Simulation summary

HSE06 run on KLiFeBr4 in I-4 finished: computed band gap = 3.72 eV
PBEsol+DMFT at 600 K with U = 7.1 eV and a fixed double counting run on Hf2Nb2Fe4Ge3Si4 in I4/mmm, u: 7.1, double counting: fixed, kelvin: 600 finished: magnetic ions' share of the states at the poorer edge of the gap by DMFT, taken as 0 if there is no gap or a wide band sets it = 0.00 %